Simulation summary

r²SCAN run on tetragonal Ir₃CuSn₄ intermetallic [I-42m] finished: volume of the conventional unit cell (16 atoms) = 407.4 Å³
rSCAN run on cubic lanthanum iodide LaI₂ [Fm-3m] finished: volume of the conventional unit cell (12 atoms) = 481.4 Å³, volume per atom = 40.12 Å³
HSE06 run on triclinic LaSc₇Cr₈Te₈O₄₈ [P-1] finished: unit cell volume (72 atoms) = 821.5 Å³
r²SCAN run on tetragonal Sc₃AgIn₂ intermetallic [P4/mmm] finished: cell volume V = 129.4 Å³, number of atoms in the cell = 6
r²SCAN run on hexagonal niobium germanide Nb₄Ge₃ [P6₃/mcm] finished: unit cell volume (Z = 10) = 1163 Å³, volume per atom = 16.62 Å³
PET-MAD-S 1.6 (machine-learned potential) run on monoclinic CsKLi₄LaAcAs₄ [Cm] finished: conventional cell volume (24 atoms) = 638.5 Å³
PET-OMat-S (machine-learned potential) run on orthorhombic PbSnSSe [Pmm2] finished: conventional cell volume = 112.9 Å³, number of formula units Z = 1
r2SCAN+rVV10 run on triclinic GaTeSe₂ [P1] finished: volume of the unit cell (8 atoms) = 238.0 Å³, volume per atom = 29.75 Å³
PET-OMat-S (machine-learned potential) run on orthorhombic FeCo₂Mn intermetallic [Pmmm] finished: unit cell volume = 42.21 Å³, number of formula units Z = 1
PBEsol run on tetragonal scandium cobalt carbide ScCoC₂ [P4/nmm] finished: unit cell volume = 78.75 Å³, number of atoms in the cell = 8
r²SCAN run on Ti8Ta18Mn [Im-3m] finished: volume of the unit cell = 953.6 Å³, number of atoms in the cell = 54
rigid-ion Morse (force field) run on CaSn2O5 [C2/c] finished: volume of the unit cell = 455.2 Å³, number of atoms in the cell = 32, volume per atom = 14.23 Å³
SevenNet-0 (machine-learned potential) run on cubic double perovskite Sr₂AlTaO₆ finished: volume of the unit cell = 486.0 Å³, number of formula units Z = 4, volume per atom = 12.15 Å³
LDA run on tetragonal Ca₃Ga₂O₅Cl₂ [I4/mmm] finished: cell volume V (Z = 2) = 322.6 Å³
PBEsol run on BaPtSb2 [P2/m] finished: unit cell volume = 112.6 Å³, number of atoms in the cell = 4, volume per atom = 28.14 Å³
AM05 run on trigonal indium aluminum arsenide InAl₅As₆ [P3m1] finished: volume of the unit cell = 289.9 Å³, number of formula units Z = 1, volume per atom = 24.16 Å³
r2SCAN+U run on orthorhombic barium titanium oxide BaTi₂O₅ [Pnma] finished: unit cell volume = 441.9 Å³, number of atoms in the cell = 32, volume per atom = 13.81 Å³
r2SCAN+rVV10 run on monoclinic Cd₂Zn₂TeSe₃ [C2] finished: unit cell volume = 425.8 Å³, number of atoms in the cell = 16
r²SCAN run on Hf4ZrC4 [C2/m] finished: volume of the conventional unit cell (Z = 2) = 252.9 Å³
PET-OMat-S (machine-learned potential) run on tetragonal Hf₅Fe₄Ga intermetallic [P4/mmm] finished: volume of the unit cell = 160.7 Å³, number of formula units Z = 1, volume per atom = 16.07 Å³
r²SCAN run on LaIr2 [Fd-3m] finished: unit cell volume (24 atoms) = 457.0 Å³
HSE06 run on monoclinic Pt₄Au intermetallic [C2/m] finished: unit cell volume (10 atoms) = 155.7 Å³, volume per atom = 15.57 Å³
r2SCAN+D3(BJ) run on monoclinic tantalum gallium boride Ta₂GaB [Cm] finished: unit cell volume = 117.4 Å³, number of formula units Z = 2
PET-OMat-S (machine-learned potential) run on orthorhombic Si₃GeO₈ [Immm] finished: unit cell volume = 203.0 Å³, number of formula units Z = 2
PBEsol run on spinel MnRh₂O₄ finished: unit cell volume (56 atoms) = 622.9 Å³
r2SCAN+D4 run on tetragonal Ag₂HgGeTe₄ [I-4] finished: volume of the unit cell = 510.1 Å³, number of formula units Z = 2
HSEsol run on orthorhombic magnesium cadmium oxide MgCd₂O₃ [Cmc2₁] finished: unit-cell volume (Z = 4) = 340.8 Å³
EAM (force field) run on CoCu2Al4 [C2/m] (remark: doubtful: it relaxed to a cell whose proportions differ from the given one's by over 8%) finished: volume of the unit cell = 204.3 Å³, number of atoms in the cell = 14
MACE-MPA-0 (machine-learned potential) run on orthorhombic Ti₂TaVMn intermetallic [Fmm2] finished: conventional cell volume = 297.4 Å³, number of formula units Z = 4
PBE run on hexagonal hafnium carbide HfC [P6₃/mmc] finished: unit cell volume (Z = 2) = 59.86 Å³, volume per atom = 14.97 Å³
PET-OMAD-S (machine-learned potential) run on monoclinic hafnium zirconium selenide HfZrSe₄ [P2₁/c] finished: unit cell volume = 293.9 Å³, number of formula units Z = 2, volume per atom = 24.49 Å³
TPSS run on orthorhombic TiNbGe₂Si₂ [F222] finished: unit-cell volume = 362.4 Å³, number of formula units Z = 4